Calculations on HfInTe2 in P-3m1 with r2SCAN+rVV10 yield a main component V_zz of the EFG tensor at In of 2.58 ×10²¹ V/m², a (V_xx − V_yy)/V_zz at the In site of 0.00, a magnitude of e²qQ/h at the In site of 48.2 MHz, a highest NQR transition frequency for In of 8.04 MHz, a main component V_zz of the EFG tensor at Hf of -8.16 ×10²¹ V/m² and a (V_xx − V_yy)/V_zz at the Hf site of 0.00.
Calculations on CeHf2N4 in Cmcm with r²SCAN yield an interband imaginary permittivity ε″ at 3 eV of 6.0 and an interband imaginary permittivity ε″ at 5 eV of 7.1.
Calculations on B4Co5Mg2 in Fmmm with r²SCAN yield a worst-axis resistivity scaling figure of merit ρ_0 × λ of 51.8 ×10⁻¹⁶ Ω m² and a degree of transport spin polarisation of -35 %.
Calculations on FIrS in P3m1 with r2SCAN+rVV10 yield a second-order elastic constant C11 of 229 GPa, a second-order elastic constant C12 of 67.8 GPa, a second-order elastic constant C13 of 33.2 GPa, a second-order elastic constant C33 of 44.5 GPa, a second-order elastic constant C44 of 23.4 GPa and a second-order elastic constant C14 of -14.9 GPa.
With PBEsol, we obtain for GaBP2 in R3m a c33 of 282.2 GPa, a c44 of 73.28 GPa, an isotropic Poisson ratio (VRH) of 0.209, a Vickers hardness (empirical model) of 12.17 GPa, a longitudinal sound speed in the polycrystalline material of 7.608 km s⁻¹ and a speed of sound (shear waves, polycrystal) of 4.612 km s⁻¹.
With HSE06 with spin–orbit coupling, we obtain for holes in GaSnF4 in C2/m a Seebeck coefficient (1e+18 cm⁻³ doping, 600 K) of 776 μV K⁻¹, a Seebeck coefficient (1e+19 cm⁻³ doping, 600 K) of 577 μV K⁻¹, a Seebeck coefficient (1e+20 cm⁻³ doping, 600 K) of 378 μV K⁻¹ and a Seebeck coefficient (1e+21 cm⁻³ doping, 600 K) of 177 μV K⁻¹.
Calculations on the Si-vacancy pair (Si_As–V_Ga) in zinc-blende gallium monoarsenide with HSE06 (remark: Si_As–v_Ga(0) can rearrange into a lower defect; Si_As–v_Ga can rearrange into a lower defect; v_Ga can rearrange into a lower defect) yield an E_b for Fermi level at the valence band maximum (isolated defects minus complex) of 1.20 eV and an E_b for neutral pair from neutral constituents (isolated defects minus complex) of 1.20 eV.
Calculations on AuO6RhSr2 in C2/m with r²SCAN yield a Néel transition temperature of 11 K, a magnetic ordering temperature in the mean-field approximation of 13 K, a Curie-Weiss temperature θ_CW of 7.0 K, a spin wave (SW) bandwidth W_SW of 5.2 meV, a largest spin-wave velocity of 1.1 km s⁻¹ and a velocity of the slowest spin waves of 0.58 km s⁻¹.
Calculations on RuCo2NiSi8 in P4/mmm with BLYP yield a calculated energy band gap of 0.0 eV.
Calculations on PS2SeZn in C2/m with HSE06+D3 yield a lowest optical phonon frequency at Γ (imaginary shown as negative) of 52.51 cm^-1.
With r²SCAN, we obtain for Pd3SnSr4 in Pmm2 a shear elastic modulus of 14.5 GPa, a Young's modulus E of 38.4 GPa, a Poisson's ratio of 0.33, a theoretical density of 5.52 g/cm³, a K of 36.6 GPa and an elastic anisotropy index Aᵁ of 0.37.
With PBEsol, we obtain for ordered Ba0.5Ca0.5S in P63/mmc a lowest optical phonon frequency at Γ (imaginary shown as negative) of 61.06 cm^-1, a mean high-frequency relative permittivity of 5.257, a zero-frequency electronic refractive index (directional average) of 2.293 and a refractive index difference n_e − n_o of 0.105.